Simulation summary

At the DFT-r2SCAN level, Mn₃Li₃GeAs₂ in P6̄2m shows a conventional cell volume of 149.1 Å³ and a number of atoms in the cell of 9.
According to vdW-DF3-opt1, Al₅PdLa in P4/mmm has a volume of the conventional unit cell of 136.4 Å³, a number of formula units Z of 1 and a volume per atom of 19.48 Å³.